First-principles data

Ba₄SrO₅ [#87] / GGA-PBEsol / energy of formation -2.63 eV per atom
LuPt [#62] / r²SCAN / permittivity at 633 nm (ε1) -0.09 / permittivity at 633 nm (ε2) 14
LiAgGa₂Te₄ [#82], at a temperature of 300 K / r2SCAN+rVV10 / median free path (heat carriers) 70 nm / median speed (heat carriers) 1.4 km/s / median lifetime (heat carriers) 41 ps
C10H6Br2N2O4 [P-1], at 1 GPa / HSE06+D3 / lattice constant a 4.902 Å / lattice constant b 5.820 Å / lattice constant c 10.31 Å / density 2.228 g/cm³ / mean distance to the nearest neighbour 1.223 Å / shortest distance from O to its first shell of neighbours 1.023 Å
Sr₂ScGeS₅ [#36] / r²SCAN / quadrupole coupling size (Ge) 39.2 MHz / highest NQR line (Ge) 6.19 MHz
yttrium carbodiimide [#167] / HSE06 / computed band gap 5.23 eV
SrPdSi₃ [#107] / r²SCAN / computed band gap 0.00 eV
Y₂VO₅(001) surface [#15], terminated by YO over O / r2SCAN+U / outer atoms move out from slab middle (O) -0.08 Å / outer atoms move out from slab middle (Y) -0.30 Å
LaCoNi2 [R-3m] / r²SCAN / field gradient Vzz (La) -15.4 ×10²¹ V/m² / field gradient's asymmetry (La) 0.00 / quadrupole coupling size (La) 76.6 MHz / highest NQR line (La) 16.4 MHz / field gradient Vzz (Co) 3.79 ×10²¹ V/m² / field gradient's asymmetry (Co) 0.00
sodium trititanate [#11], at the r²SCAN equilibrium geometry / HLE17 / computed least direct gap 3.20 eV [lab value: optical gap 3.7 eV (pristine, undoped, UV-vis diffuse reflectance)]
C₇H₆CuIN₄ [#5], free holes / HSE06+SOC (remark: The holes are so heavy that they may hop rather than move in bands, which the calculation assumes) / Seebeck coefficient at 900 K (doping 1e+18 per cm³) 767 μV/K / Seebeck coefficient at 900 K (doping 1e+19 per cm³) 568 μV/K / Seebeck coefficient at 900 K (doping 1e+20 per cm³) 370 μV/K / Seebeck coefficient at 900 K (doping 1e+21 per cm³) 172 μV/K
Ti₄MnCo₃ [#123] / r²SCAN / shear modulus 87.3 GPa / Young's modulus 223 GPa / Poisson ratio 0.28 / density 6.66 g/cm³ / hydrostatic bulk modulus 168 GPa / universal anisotropy index 0.13
LaRhAu2 [I4/mmm] / r²SCAN / field gradient Vzz (La) -12.0 ×10²¹ V/m² / field gradient's asymmetry (La) 0.00 / quadrupole coupling size (La) 59.9 MHz / highest NQR line (La) 12.8 MHz / field gradient Vzz (Rh) -14.2 ×10²¹ V/m² / field gradient's asymmetry (Rh) 0.00
MgNi₆Si₆ [#191] / r²SCAN / unscreened plasma energy of free electrons 4.11 eV / least unscreened plasma energy over polarisations 3.14 eV / lowest plasmon 20.43 eV / plasmonic quality −ε1/ε2 at 633 nm 0.02 / sunlight absorbed by an opaque piece 46 % / daylight through a 10 nm film 30 %
CsReO4 [Pnma], (001) surface, ending in O over O and Re, from the bulk band edges / HSE06 / surface ionization energy 8.86 eV
Pt₂Cu₃ [#12] / HSE06 / lowest optical phonon at the zone centre (negative if imaginary) 101.5 cm⁻¹
PtSnSi [#166] / r²SCAN / bulk modulus 88 GPa
Ba₃SrTa₂O₉ [#164], +2% (0001) biaxial strain, out-of-plane dimension fixed / GGA-PBEsol / energy relative to the unstrained cell 10.28 meV/atom / mean in-plane stress, positive in tension 5.103 GPa
Mn₈O₁₀Cl₃ [#1] / r2SCAN+U shifted to the HSE06 gap / refractive index at 589 nm (nearly perpendicular to the bc plane) 2.18 / refractive index at 589 nm (at 7° from c) 2.22 / refractive index at 589 nm (at 24° from b) 2.23
Fr₃Mn₂O₈ [#166] / r2SCAN+U / states at the Fermi level per eV per atom of its element (Mn 3d) 1.34 / states at the Fermi level per eV per atom of its element (O 2p) 0.49
CdSeO4 [Pmn21], on the lattice of CdSO4 / PBE0@PBE / computed smallest direct gap 5.113 eV
Hf₅Rh₂In₄ [#55] / r²SCAN / states at the Fermi level per eV per atom of its element (Hf 5d) 0.29 / states at the Fermi level per eV per atom of its element (Rh 4d) 0.20 / states at the Fermi level per eV per atom of its element (In 5s) 0.016 / states at the Fermi level per eV per atom of its element (In 5p) 0.11
AgAuGa [P-6m2] / r²SCAN / shear modulus 18.8 GPa / Young's modulus 53.1 GPa / Poisson ratio 0.41 / density 12.1 g/cm³ / hydrostatic bulk modulus 99.6 GPa / universal anisotropy index 0.34
Ca₃Br₅Cl [#65] / r2SCAN+rVV10 / volume 32.1 Å³ per atom
K₂ThP₂ [#164] / r2SCAN+rVV10 / mean electron mass 0.88 electron masses
Y₇Ir₂Bi₂ [#44], 193Ir Mössbauer spectrum / r²SCAN / isomer shift against Ir metal (Ir) 2.22 mm/s
Rh₂Sb [#225] / r²SCAN / reflectance (450 nm) 39 % / reflectance (550 nm) 53 % / reflectance (633 nm) 58 % / reflectance (650 nm) 57 %
MgS(100)/tetragonal ZrO₂(001) / r2SCAN+rVV10 / work of separation 1.65 J/m² / shortest distance across 1.98 Å / interface dipole -0.782 eV
Ag₅Pd₃ [#10], at the lattice parameters of Ag₅Cu₃ / r²SCAN / computed band gap 0.00 eV
CaPt₄Sn₂ [#136] / r²SCAN / mean Bader charge (Ca) 1.45 e / mean Bader charge (Pt) -0.72 e / mean Bader charge (Sn) 0.71 e
Ba₂Ni₂Zn [#71] / r²SCAN / field gradient Vzz (Ba) 3.39 ×10²¹ V/m² / field gradient's asymmetry (Ba) 0.11 / quadrupole coupling size (Ba) 19.4 MHz / highest NQR line (Ba) 9.70 MHz / field gradient Vzz (Ni) -2.38 ×10²¹ V/m² / field gradient's asymmetry (Ni) 0.49
Ir₂HfSi [#63] / r²SCAN / plasma energy in r2SCAN 3.30 eV / resistivity at 300 K of a square wire 8 nm wide in r2SCAN 41.5 μΩ cm / phonon-limited resistivity at 77 K by Ziman's formula in r2SCAN 10.66 μΩ cm / Drude lifetime of the electrons at 300 K in r2SCAN 8.0 fs / rise of the phonon-limited resistivity with temperature at 300 K 0.353 % per K / ratio of the highest to the lowest resistivity by direction in r2SCAN 2.90